DFT results

Sr2YFeO5 (space group Cmc21) by r2SCAN+U → E_above_hull 47 meV atom⁻¹, ρ 5.13 g cm⁻³
YMnPaO6 (space group P312) by r2SCAN+U → E_above_hull 192 meV atom⁻¹, ρ 6.79 g cm⁻³, ΔEf with SOC -3.179 eV atom⁻¹
CaMn16O32 (space group Pm) by r2SCAN+U → E_above_hull 13 meV atom⁻¹, ρ 4.38 g cm⁻³
MgGaAlF6 (space group P312) by DFT-r2SCAN → E_above_hull 123 meV atom⁻¹, E_coh 4.80 eV atom⁻¹, ρ 3.08 g cm⁻³
RbGdHgS3 (space group Cmcm) by r2SCAN+rVV10 → E_above_hull 24 meV atom⁻¹, E_coh 4.00 eV atom⁻¹, ρ 5.55 g cm⁻³, ΔEf with SOC -1.491 eV atom⁻¹
CsPa2F11 (space group Ibam) by DFT-r2SCAN → E_above_hull 24 meV atom⁻¹, E_coh 5.58 eV atom⁻¹, ρ 4.05 g cm⁻³, ΔEf with SOC -3.949 eV atom⁻¹
SrZnCoF6 (space group P-31c) by r2SCAN+U → E_above_hull 21 meV atom⁻¹, ρ 4.22 g cm⁻³
La2AlN3 (space group C2/c) by DFT-r2SCAN → E_above_hull 0.0 meV atom⁻¹, E_coh 5.89 eV atom⁻¹, ρ 6.26 g cm⁻³